Simulation summary

orthorhombic potassium amidosulfate (KNH₂SO₃) in Pbcm by r²SCAN -> E_above_hull 69 meV per atom, cohesive energy (E_coh) 3.97 eV/atom, density ρ 2.23 g/cm3
monoclinic Ir₂O₁₂Sm₅ in C2/m by r²SCAN (remark: 4f levels left out) -> E_above_hull 0.0 meV per atom, density ρ 8.24 g/cm3, net magnetic moment excluding 4f moments 0.00 μB per formula unit, ΔH_f (incl. SOC) -2.824 eV/atom
tetragonal AuLaN in I4/mmm by r²SCAN -> E_above_hull 42 meV per atom, cohesive energy (E_coh) 5.06 eV/atom, density ρ 9.31 g/cm3, ΔH_f (incl. SOC) -1.004 eV/atom
orthorhombic As₂Ca₅Sb₂ in Cmce by r²SCAN+rVV10 -> E_above_hull 0.0 meV per atom, cohesive energy (E_coh) 3.81 eV/atom, density ρ 3.99 g/cm3, ΔH_f (incl. SOC) -1.282 eV/atom